Simulation summary

| Crystal | Symmetry | Case | Theory | Remark | Result |
|---|---|---|---|---|---|
| Mn4P7O24 | P-1, no. 2 | - | r2SCAN+U | - | per-atom electron population of the occupied Mn(3d) states 4.8; mean energy of the filled manganese 3d states measured from the valence band edge -4.00 eV; per-atom electron population of the occupied P(3p) states 1.1; mean energy of the filled phosphorus 3p states measured from the valence band edge -6.24 eV; per-atom electron population of the occupied O(2p) states 5.0; mean energy of the filled oxygen 2p states measured from the valence band edge -3.83 eV |
| ZrCaLi2Se4 | P2/m, no. 10 | - | r2SCAN | - | splitting of the top two valence bands 0.00 eV |
| CuDy3SiS7 | P63, no. 173 | - | r2SCAN | - | strongest IR peak position 259 cm⁻¹; integrated IR intensity (strongest peak) 1237 km/mol; total integrated IR intensity 4956 km/mol; highest infrared-active longitudinal optical mode frequency 574 cm⁻¹ |
| AlSr3O | Pm-3m, no. 221 | at the lattice parameters of Sr3InO | vdW-DF3-opt2 | - | density of states within about 0.2 eV of the Fermi energy 1.012 states/eV per atom |
| InPdMgSc | F-43m, no. 216 | - | r2SCAN | - | real part of the relative permittivity at 633 nm -2.9; imaginary part of the relative permittivity at 633 nm 22 |
| Cu3Au-type PtNi3 | - | dilute Ca solute | r2SCAN | it replaces Ni | ΔH_sol at saturation 3.09 eV; relaxation volume ΔV_rel 12.0 Å³ per solute atom |
| PdSeO4 | C2/c | - | r2SCAN with HSE06 band edges | - | p-type pinning level above the valence band edge -0.38 eV; n-type pinning energy below the conduction band minimum 0.85 eV |
| Cr6GaAl | Pm-3 | - | r2SCAN | - | unscreened Drude plasma frequency ħω_p 1.93 eV; lowest plasmon excitation energy 17.64 eV; α_s (opaque sample) 50 %; daylight transmission at 10 nm thickness 22 %; mean ε2 over 800–2500 nm (interband only, no Drude term) 27 |